DFT results

| Crystal | Symmetry | Case | Method | Remark | Result |
|---|---|---|---|---|---|
| C8H22MnSi2 | P-1 | - | r2SCAN+rVV10 shifted to the HSE06 gap | - | n(0) 1.66; ion-clamped dielectric constant 2.77; refractive index n (λ = 589 nm) 1.69; birefringence in the long-wavelength limit 0.033; birefringence at 589 nm 0.040; Abbe number 39 |
| (010) Ca2Al3Si4 surface | Cmc2_1 | terminated by 2 Si over Al | r2SCAN meta-GGA | - | surface relaxation Δz of the outer Si atoms (relative to the slab center, outward positive) -0.20 Å |
| MgTaO3 | P-1 | - | r2SCAN meta-GGA | - | density ρ 7.60 g/cm^3; decomposition energy ΔEd (compound minus competing phases) 101 meV atom⁻¹; cohesive energy (E_coh) 6.53 eV atom⁻¹ |
| rock-salt rubidium hydride | - | Cd substitutional on Rb (CdRb) | r2SCAN+rVV10 with HSE06 band edges | - | emission FWHM at 300 K for hole capture in charge state -1 0.76 eV |
| Ni5CuZn4 | P4/mmm | - | r2SCAN meta-GGA | - | electron occupation of the 3d subshell per nickel atom 9.1; Ni 3d-band center vs. EF (occupied states) -1.78 eV; electron occupation of the 3d subshell per copper atom 9.8; Cu 3d-band center vs. EF (occupied states) -2.86 eV; electron occupation of the 3d subshell per zinc atom 10; Zn 3d-band center vs. EF (occupied states) -7.45 eV |
| LaPt2Si | Cmcm | - | r2SCAN meta-GGA | - | real part of the relative permittivity at 633 nm -0.08; ε″(633 nm) 14 |
| Ba2Pt4In3Sn | P-4m2 | - | r2SCAN meta-GGA | - | unscreened Drude plasma energy 4.00 eV; unscreened plasma energy (minimum over polarisation directions) 2.47 eV; lowest plasmon energy 10.78 eV; −ε1/ε2 at 633 nm 0.65; percentage of solar radiation absorbed by an opaque slab 37 %; light transmittance τv of a 10 nm layer 37 % |
| InSbSe4 | P2/m | - | rVV10 | - | unit-cell edge length a 5.486 Å; b lattice parameter 4.045 Å; c-axis lattice parameter 7.102 Å; density ρ 5.848 g/cm^3; ⟨dNN⟩ 2.817 Å |
| TiPtGa2 | Cmcm | - | r2SCAN meta-GGA | - | average volume of titanium atoms by Bader partitioning 11.4 Å3; average volume of platinum atoms by Bader partitioning 22.8 Å3; average volume of gallium atoms by Bader partitioning 14.6 Å3 |
| BaLa2Ni | R3m | - | r2SCAN meta-GGA | - | imaginary part of the dielectric constant due to interband transitions at 0.5 eV 66; imaginary part of the dielectric constant due to interband transitions at 0.75 eV 53; imaginary part of the dielectric constant due to interband transitions at 1 eV 34; imaginary part of the dielectric constant due to interband transitions at 1.25 eV 25; imaginary part of the dielectric constant due to interband transitions at 1.5 eV 20; imaginary part of the dielectric constant due to interband transitions at 2 eV 14 |
| SrMgPt4 | F-43m | - | r2SCAN meta-GGA | - | partial DOS of Sr 4d states at EF per eV and Sr atom 1.09; partial DOS of Pt 5d states at EF per eV and Pt atom 0.95 |
| Mn0.75Fe0.25B4 | Pnnm | disordered solid solution | r2SCAN meta-GGA | - | average nearest-neighbor distance d(Fe–B) 2.14 Å; average nearest-neighbor distance d(Mn–B) 2.14 Å |
| silver(II,III) oxide | P2_1/c | - | r2SCAN meta-GGA | metallic, and in good metals electrons carry most of the heat | B/G 2.71; longitudinal sound velocity vL 4.13 km s⁻¹; transverse sound velocity 2.05 km s⁻¹; mean sound velocity vm 2.30 km s⁻¹; Debye characteristic temperature 291 K; minimum lattice thermal conductivity κ_min 0.83 W m⁻¹ K⁻¹ |
| Hf3Zr2Ge3 | P6_3/mcm | Ga substitutional on Ge (GaGe), site fraction 1/12 | DFT (PBEsol) | - | energy of substitution 0.63 eV |
| HgIn2Se3 | C2/m | - | r2SCAN+rVV10 | - | ΔE_hull 56 meV atom⁻¹; cohesive energy (E_coh) 2.86 eV atom⁻¹; density ρ 5.91 g/cm^3; formation energy with SOC -0.507 eV atom⁻¹ |
| C17H14FeO3 | P-1 | - | r2SCAN+rVV10 | - | electron effective mass 15.00 m₀ |